compound, space group, theory, result
orthorhombic niobium trisulfide, "Cmcm, #63", rVV10, unit-cell volume (Z = 4) 304.0 Å³
ZrTiO4, Pmn21, DFT (PBEsol), unit cell volume (12 atoms) 224.8 Å³; volume per atom 18.73 Å³
cubic V6Ni16Ge7, "Fm-3m, #225", DFT (PBE), unit cell volume 1437 Å³; number of atoms in the cell 116; volume per atom 12.39 Å³
monoclinic InGaAlN3, "Cm, #8", r2SCAN meta-GGA, unit cell volume (12 atoms) 147.2 Å³
trigonal HgMn3Te4, "P-3m1, #164", DFT (PBEsol), conventional cell volume (Z = 1) 188.3 Å³; volume per atom 23.54 Å³
tetragonal ThIrIn5, "P4/mmm, #123", r2SCAN meta-GGA, unit-cell volume 167.2 Å³; number of formula units Z 1
tetragonal CaSnS2, "P4/nmm, #129", DFT (PBEsol), unit cell volume (8 atoms) 185.8 Å³
orthorhombic HgCdSeTe, "Amm2, #38", DFT (PBEsol), unit cell volume (8 atoms) 211.8 Å³
YCo2In, P63/mmc, MACE-MPA-0 (machine-learned potential), cell volume 143.1 Å³; number of atoms in the cell 8; volume per atom 17.89 Å³
orthorhombic BaCa4Zn2, "Cmmm, #65", r2SCAN meta-GGA, conventional cell volume 501.6 Å³; number of formula units Z 2
tetragonal Ag4SeF2, "I4/mmm, #139", DFT (PBEsol), cell volume V 281.6 Å³; number of atoms in the cell 14
monoclinic molybdenum(IV) sulfide, "Cm, #8", DFT (PBE), conventional cell volume 774.7 Å³; number of formula units Z 12; volume per atom 21.52 Å³